Calculated properties

With r2SCAN meta-GGA, we obtain for Ba2MgMoO6 (No. 225) a G-modulus of 82 GPa and a modulus of elasticity of 204 GPa.
With r2SCAN meta-GGA, we obtain for Mg23SeY6 (No. 225) a G-modulus of 24.2 GPa, a modulus of elasticity of 61.7 GPa, a Poisson ratio of 0.27, a D_calc of 2.68 g/cc, a bulk modulus of 45.4 GPa and an AU of 1.5.
Calculations on Ag3InMg2 (No. 164) with r2SCAN meta-GGA yield a G-modulus of 29.6 GPa, a modulus of elasticity of 78.8 GPa, a Poisson ratio of 0.33, a D_calc of 7.30 g/cc, a bulk modulus of 76.8 GPa and an AU of 4.5.
Calculations on Ta12Mn12C5 (Imm2) with r2SCAN meta-GGA yield a G-modulus of 130 GPa and a modulus of elasticity of 308 GPa.
With r2SCAN meta-GGA, we obtain for La3Ge2Si2 (C2/m) a G-modulus of 43.8 GPa, a modulus of elasticity of 109 GPa, a Poisson ratio of 0.24, a D_calc of 5.85 g/cc, a bulk modulus of 70.3 GPa and an AU of 0.64.
Calculations on ScHfMo4 (F-43m) with r2SCAN meta-GGA yield a G-modulus of 62 GPa and a modulus of elasticity of 167 GPa.
With r2SCAN meta-GGA, we obtain for Ir2Sb2TaY (No. 31) a G-modulus of 67.8 GPa, a modulus of elasticity of 176 GPa, a Poisson ratio of 0.30, a D_calc of 11.6 g/cc, a bulk modulus of 143 GPa and an AU of 0.02.
With r2SCAN+U, we obtain for Ca2Ni2O5 (No. 55) a G-modulus of 55.2 GPa, a modulus of elasticity of 144 GPa, a Poisson ratio of 0.30, a D_calc of 4.60 g/cc, a bulk modulus of 122 GPa and an AU of 0.95.
With r2SCAN meta-GGA, we obtain for B3FeTa (No. 63) a G-modulus of 213 GPa, a modulus of elasticity of 505 GPa, a Poisson ratio of 0.19, a D_calc of 10.2 g/cc, a bulk modulus of 268 GPa and an AU of 0.09.
Calculations on K2O4S (No. 62) with r2SCAN meta-GGA yield a G-modulus of 19 GPa and a modulus of elasticity of 47 GPa. In the lab, it shows a shear modulus of 17.4 GPa and a Young's modulus of 44.1 GPa.
Calculations on In6Se7 (No. 11) with r2SCAN+rVV10 yield a G-modulus of 21 GPa and a modulus of elasticity of 55 GPa.
With r2SCAN+U, we obtain for BaFeNi3O8 (No. 12) a G-modulus of 43.5 GPa, a modulus of elasticity of 113 GPa, a Poisson ratio of 0.30, a D_calc of 4.58 g/cc, a bulk modulus of 91.8 GPa and an AU of 3.6.
With GGA-PBEsol, we obtain for BaGa2N4Zn2 (No. 84) a G-modulus of 69 GPa and a modulus of elasticity of 178 GPa.
With r2SCAN+rVV10, we obtain for (C6H10N2)Cl2 (No. 2) a G-modulus of 7.8 GPa, a modulus of elasticity of 20.9 GPa, a Poisson ratio of 0.34, a D_calc of 1.57 g/cc, a bulk modulus of 18.8 GPa and an AU of 3.7.
Calculations on FeNbO6Zr (No. 102) with r2SCAN+U yield a G-modulus of 97 GPa and a modulus of elasticity of 251 GPa.
Calculations on Nb3Zr (No. 71) with r2SCAN meta-GGA yield a G-modulus of 30.8 GPa, a modulus of elasticity of 86.3 GPa, a Poisson ratio of 0.40, a D_calc of 8.02 g/cc, a bulk modulus of 144 GPa and an AU of 1.2. Measurements on Nb0.75Zr0.25 (alloy, Im-3m) find a Young's modulus of 84.8 GPa (polycrystal, 300 K, 0.25 mm wire).